Simulation summary

1. ZnInMoF6 [P312, No. 149]: r2SCAN+U avg. Bader vol. (Zn) 8.8 Å^3, avg. Bader vol. (In) 30.8 Å^3, avg. Bader vol. (Mo) 13.3 Å^3, avg. Bader vol. (F) 15.9 Å^3
2. Cr32N3 [P2/m, No. 10]: DFT (r2SCAN) avg. Bader vol. (Cr) 12.7 Å^3, avg. Bader vol. (N) 9.1 Å^3
3. Ca5SiO4(AsO4)2 [P212121, No. 19]: DFT (r2SCAN) avg. Bader vol. (Ca) 12.1 Å^3, avg. Bader vol. (Si) 2.8 Å^3, avg. Bader vol. (As) 7.7 Å^3, avg. Bader vol. (O) 16.2 Å^3
4. Th2OsInPb [P21/m]: DFT (r2SCAN) avg. Bader vol. (Th) 25.5 Å^3, avg. Bader vol. (Os) 30.1 Å^3, avg. Bader vol. (In) 24.4 Å^3, avg. Bader vol. (Pb) 33.0 Å^3
5. Tl2BiW3O12 [R-3m, No. 166]: DFT (r2SCAN) avg. Bader vol. (Tl) 34.4 Å^3, avg. Bader vol. (Bi) 15.3 Å^3, avg. Bader vol. (W) 8.6 Å^3, avg. Bader vol. (O) 14.8 Å^3
6. NiSiF6 [R-3, No. 148]: r2SCAN+U avg. Bader vol. (Ni) 8.7 Å^3, avg. Bader vol. (Si) 2.3 Å^3, avg. Bader vol. (F) 12.5 Å^3
7. NiMn2S4 [Fd-3m, No. 227]: DFT (r2SCAN) avg. Bader vol. (Ni) 12.7 Å^3, avg. Bader vol. (Mn) 9.6 Å^3, avg. Bader vol. (S) 21.5 Å^3
8. YCuSnSe3 [P21/m, No. 11]: DFT (r2SCAN) avg. Bader vol. (Y) 15.0 Å^3, avg. Bader vol. (Cu) 14.6 Å^3, avg. Bader vol. (Sn) 25.2 Å^3, avg. Bader vol. (Se) 31.0 Å^3